First-principles data

Compound & Symmetry & Method & 4d orbital population per Y atom (occupied states) & Band center ε_4d − E$_{F}$ of occupied Y states [eV] & 4d orbital population per Pd atom (occupied states) & Band center ε_4d − E$_{F}$ of occupied Pd states [eV] & 3d orbital population per Cu atom (occupied states) & Band center ε_3d − E$_{F}$ of occupied Cu states [eV] \\
\hline
Al$_{4}$Cu$_{3}$PdY$_{2}$ & #115 & r²SCAN & 2.1 & -2.13 & 9.3 & -3.74 & 9.7 & -3.55 \\